With r2SCAN+rVV10 shifted to the HSE06 gap, we obtain for CdS2O3·2H2O [#14] a refractive index at 589 nm (at 34° from c) of 1.74, a refractive index at 589 nm (along b) of 1.83 and a refractive index at 589 nm (at 22° from a) of 1.84.
Calculations on MnSnVF6 [P-31c] with r2SCAN+U shifted to the HSE06 gap yield a refractive index at 589 nm (across c) of 1.71 and a refractive index at 589 nm (along c) of 1.70.
With r2SCAN+U+rVV10 shifted to the HSE06 gap, we obtain for KZnCrCl6 [#163] a refractive index at 589 nm (across c) of 1.82 and a refractive index at 589 nm (along c) of 1.78.
Calculations on BaCaFeF7 [P21/c] with r2SCAN+U shifted to the HSE06 gap yield a refractive index at 589 nm (at 26° from a) of 1.53, a refractive index at 589 nm (along b) of 1.55 and a refractive index at 589 nm (at 28° from c) of 1.55.
With r2SCAN+U shifted to the HSE06 gap, we obtain for Cs2TlMo3F12 [#12] a refractive index at 589 nm (at 50° from c) of 1.62, a refractive index at 589 nm (along b) of 1.62 and a refractive index at 589 nm (at 13° from a) of 1.66.
With r2SCAN shifted to the HSE06 gap with spin–orbit coupling, we obtain for Cd4BeTe5 [#82] a refractive index at 589 nm (across c) of 3.01 and a refractive index at 589 nm (along c) of 3.02.
With r2SCAN+rVV10 shifted to the HSE06 gap, we obtain for Tl2Pm2US6 [C2/m] a refractive index at 589 nm (perpendicular to the ab plane) of 2.36, a refractive index at 589 nm (at 3° from a) of 2.43 and a refractive index at 589 nm (nearly perpendicular to the ac plane) of 2.46.
Calculations on CsCeIn2Cl6 [#146] with r2SCAN+U shifted to the HSE06 gap yield a refractive index at 589 nm (across c) of 1.73 and a refractive index at 589 nm (along c) of 1.72.
Calculations on CaTiO3 [#167] with r2SCAN shifted to the HSE06 gap yield a refractive index at 589 nm (across c) of 2.32 and a refractive index at 589 nm (along c) of 2.30. In experiments on CaTiO3 (perovskite, Pnma), the refractive index is 2.34 (natural mineral).
Calculations on AuRhO2 [#194] with r2SCAN shifted to the HSE06 gap yield a refractive index at 589 nm (across c) of 3.72 and a refractive index at 589 nm (along c) of 3.38.
Calculations on Pr2Pd2O5 [#84] with r2SCAN shifted to the HSE06 gap yield a refractive index at 589 nm (across c) of 2.45 and a refractive index at 589 nm (along c) of 2.74.
Calculations on EuSnF7 [#4] with r2SCAN shifted to the HSE06 gap yield a refractive index at 589 nm (at 19° from a) of 1.41, a refractive index at 589 nm (along b) of 1.42 and a refractive index at 589 nm (at 31° from c) of 1.43.
With r2SCAN shifted to the HSE06 gap, we obtain for YbAl2As2O7 [R32] a refractive index at 589 nm (across c) of 2.13 and a refractive index at 589 nm (along c) of 2.23.
Calculations on RbBeInF4 [P21/m] with r2SCAN shifted to the HSE06 gap yield a refractive index at 589 nm (at 46° from c) of 1.62, a refractive index at 589 nm (at 21° from a) of 1.70 and a refractive index at 589 nm (along b) of 1.82.
Calculations on rhombohedral AgBiSe2 [#166] with r2SCAN shifted to the HSE06 gap yield a refractive index at 589 nm (across c) of 6.03 and a refractive index at 589 nm (along c) of 6.06.
Calculations on Na3GaCr2O6 [#12] with r2SCAN+U shifted to the HSE06 gap yield a refractive index at 589 nm (perpendicular to the ab plane) of 1.82, a refractive index at 589 nm (along a) of 1.96 and a refractive index at 589 nm (along b) of 1.96.